| Formula | Space group | System | Theory | Result | experimental value |
|---|---|---|---|---|---|
| MgSbS<sub>2</sub>Cl | C2/m | - | r2SCAN+rVV10 | E above hull 7 meV per atom; cohesive energy 3.59 eV atom⁻¹; ρ<sub>calc</sub> 3.66 g/cm³; ΔH<sub>f</sub> (incl. SOC) -1.170 eV atom⁻¹ | - |
| InSnF<sub>3</sub> | Cmc2<sub>1</sub> | - | r2SCAN+rVV10 shifted to the HSE06 gap | absorption threshold for vertical transitions at α = 1 μm⁻¹ 3.09 eV; calculated E<sub>onset</sub> − E<sub>g</sub> 0.01 eV; absorption threshold for vertical transitions at α = 10 μm⁻¹ 3.10 eV; direct optical absorption coefficient α at λ = 589 nm 0.00 per μm; maximum theoretical PV efficiency for a 0.5-micrometer-thick absorber (direct absorption only) 3.6 % | - |
| I4/mcm ditantalum boride (101) on a Pnma scandium aluminate (110) substrate | - | - | r2SCAN+rVV10 | shortest film–substrate distance 2.05 Å; interface dipole barrier -0.276 eV | - |
| Rh<sub>3</sub>ZnIn<sub>2</sub> | P4/mmm | - | r²SCAN | formation enthalpy -0.52 eV atom⁻¹ | - |
| NiMnCr<sub>2</sub>O<sub>6</sub> | R3 | - | r2SCAN+U | bulk modulus K 224 GPa | - |
| alpha-SnO | P4/nmm | Ga on Sn's site next to Ga on Sn's site | HSE06 | defect magnetic moment μ in the q = +2 state 0 μB; defect magnetic moment μ in the q = 0 state 0 μB; defect magnetic moment μ in the q = -2 state 0 μB | - |
| LaGa2Al3 | C2/m | - | r²SCAN | bulk modulus K 74 GPa | - |
| (0001) CdScHf<sub>2</sub>N<sub>2</sub> surface | P6<sub>3</sub>/mmc | - | r²SCAN | surface energy 1.66 J m-2 | - |
| Au7Sn3 | C2/m | - | r²SCAN | reflectivity (450 nm) 70 %; reflectivity (550 nm) 74 %; reflectivity (633 nm) 75 %; reflectivity (650 nm) 75 % | - |
| aluminum phosphide (001)/molybdenum interface | - | - | r²SCAN | interface energy E<sub>int</sub> 1.51 J m-2 | - |
| YCdIn | P6<sub>3</sub>mc | - | r²SCAN | average QTAIM atomic volume of Y 18.2 Å^3; average QTAIM atomic volume of Cd 26.9 Å^3; average QTAIM atomic volume of In 30.1 Å^3 | - |
| strontium titanate (SrTiO<sub>3</sub>) | P2<sub>1</sub>/m | -1.5% [001] uniaxial strain | HSE06+BSE | lowest direct exciton binding energy 1.816 eV; lowest optically allowed excitonic transition energy 4.375 eV; real part of the complex refractive index at 589 nm with excitonic effects 1.952 | unstrained SrTiO3 (Pm-3m): refractive index = 2.3977 (at 610 nm) |
| In4Br7 | C2/c | - | r2SCAN+rVV10 | shortest In–Br bond length 2.50 Å | - |
| Mg<sub>3</sub>SiO | Imma | - | LDA | N(E) within ~0.2 eV of E<sub>F</sub> 0.086 states/eV per atom | - |
| RhPtZnAl | F-43m | - | r²SCAN | unscreened Drude plasma energy 5.73 eV; first (lowest) plasmon energy 19.75 eV; plasmonic quality factor −ε<sub>1</sub>/ε<sub>2</sub> at 633 nm 0.13; fraction of incident sunlight absorbed by an opaque specimen 43 %; VLT (10 nm film) 34 %; average interband ε₂ between 800 and 2500 nm 21 | - |
| MgTiCuIn | P4mm | - | r²SCAN | average QTAIM atomic volume of Mg 6.5 Å^3; average QTAIM atomic volume of Ti 12.5 Å^3; average QTAIM atomic volume of Cu 22.7 Å^3; average QTAIM atomic volume of In 28.8 Å^3 | - |